r²SCAN with HSE06 band edges gives a fluorine interstitial in KBi4F13 (I-4) (defect formation energy minimized over growth conditions) an E_form (E_F at midgap) of -0.50 eV.
DFT-HSE06 gives Cs3SnGe2Cl9 (P-3m1) a theoretical smallest direct gap of 1.22 eV, a theoretical electronic band gap E_g with SOC included of 1.00 eV and a theoretical min. direct gap (incl. SOC) of 1.00 eV.
DFT-r2SCAN predicts that Sc6TcTl2 (P-62m) has a Fermi-level density of states of 0.87 per eV per atom.
DFT-r2SCAN predicts that YCoAl3 (Pnma) (remark: metallic, and in good metals electrons carry most of the heat) has a Pugh's ratio B/G of 1.59, a longitudinal elastic wave velocity (v_l) of 6.50 km/s, a v_t of 3.80 km/s, a Debye velocity of 4.22 km/s, a θ_D of 485 K and a κ_L,min of 1.2 W m⁻¹ K⁻¹.
r²SCAN+D3(BJ)-ATM gives RbGaBrCl2 (P1) (remark: doubtful: it includes the strain energy of another functional's geometry) an E_form of -1.70 eV/atom.
r²SCAN+rVV10 predicts that SnSiS3 (P1) has an E_form of -0.62 eV/atom.
DFT-r2SCAN predicts that TiNi2Pd (P4/mmm) has a shortest Ni–Pd bond length of 2.60 Å and a shortest Ti–Ni bond length of 2.60 Å.
r²SCAN with HSE06 band edges gives Mg on Mo's site in Sr2MgMoO6 (I4/m) (remark: further charges may be stable) an emission linewidth at 300 K for electron capture by the -2 charge state of 0.45 eV.